We ran DFT-r2SCAN on luberoite (Pt5Se4) and found that its B_0 is 144 GPa.
We ran DFT-r2SCAN on F8 Li2 Sr1 Th1 [I-4] and found that its B_0 is 68 GPa.
We ran r2SCAN+rVV10 on K3 Sn1 Te3 [P21/c] and found that its B_0 is 16 GPa.
We ran DFT-r2SCAN on Ba2GaGeN [P21/m] and found that its B_0 is 44 GPa.